Simulation summary

* SrMgAu2Ga2 [P-3m1, No. 164]: r²SCAN+SOC unit cell volume (6 atoms) 127.6 Å³, volume per atom 21.26 Å³
* AgCu2AsTe4 [I-4, No. 82]: r²SCAN unit cell volume 449.1 Å³, number of atoms in the cell 16
* CsK3AuCl3 [Pm-3m, No. 221]: MACE-MPA-0 (machine-learned potential) unit cell volume 297.9 Å³, number of atoms in the cell 8
* ReMo3S8 [Imm2, No. 44]: GFN1-xTB (tight binding) (remark: doubtful: it relaxed to a cell whose proportions differ from the given one's by over 8%) unit cell volume (Z = 2) 425.6 Å³
* CdPbHg4Zn2Te8 [Cm, No. 8]: PBEsol unit cell volume 1045 Å³, number of atoms in the cell 32, volume per atom 32.66 Å³
* SrPt2InSb [P2_1/m, No. 11]: PBEsol unit cell volume (Z = 2) 227.2 Å³, volume per atom 22.72 Å³
* Co2VSi [P4/mmm, No. 123]: r²SCAN unit cell volume (4 atoms) 43.32 Å³
* ScPd2Ga2 [P-3m1]: revTPSS unit cell volume 86.68 Å³, number of formula units Z 1
* AgMg2InS4 [Pmn21]: HSE06 unit cell volume (Z = 2) 380.0 Å³, volume per atom 23.75 Å³
* RuSe2 [Pa-3]: HSEsol unit cell volume 203.8 Å³, number of atoms in the cell 12
* GaAl4As5 [R3m, No. 160]: GFN1-xTB (tight binding) unit cell volume (hexagonal axes, 30 atoms) 664.2 Å³
* ScNbSi2 [Pmc2_1, No. 26]: r²SCAN unit cell volume (Z = 2) 130.3 Å³, volume per atom 16.29 Å³
* Si3C4 [C2/m]: r²SCAN unit cell volume (28 atoms) 279.2 Å³
* ZnGeN2 [R3m, No. 160]: PBE unit cell volume (hexagonal axes) 143.8 Å³, number of atoms in the cell 12, volume per atom 11.98 Å³
* Rb2K4Te3 [I4/mmm, No. 139]: r²SCAN unit cell volume (18 atoms) 859.1 Å³
* α-quartz SiO2 [P3_221, No. 154]: rigid-ion Morse (force field) unit cell volume (Z = 3) 114.1 Å³
* GeS2 [I-4, No. 82]: r²SCAN+rVV10 unit cell volume 992.4 Å³, number of formula units Z 10, volume per atom 33.08 Å³
* Ba2RuHgN [P4/mmm, No. 123]: HISS unit cell volume 128.6 Å³, number of atoms in the cell 5, volume per atom 25.73 Å³
* PbSi3 [P3m1, No. 156]: PET-OMat-S (machine-learned potential) unit cell volume (12 atoms) 301.3 Å³, volume per atom 25.10 Å³
* Ru3B4 [R-3m]: r²SCAN unit cell volume (hexagonal axes, 21 atoms) 200.8 Å³
* NiIn15Se16S8 [Cm, No. 8]: r²SCAN+rVV10 unit cell volume (Z = 2) 2577 Å³
* KMgBO3 [P6_3/mmc, No. 194]: MACE-MPA-0 (machine-learned potential) unit cell volume 136.4 Å³, number of atoms in the cell 12
* Sr3Ta2O8 [R-3m, No. 166]: SevenNet-0 (machine-learned potential) unit cell volume (hexagonal axes) 637.1 Å³, number of atoms in the cell 39
* Ru2OsGa3Al3 [P4/nmm]: r²SCAN unit cell volume (18 atoms) 249.7 Å³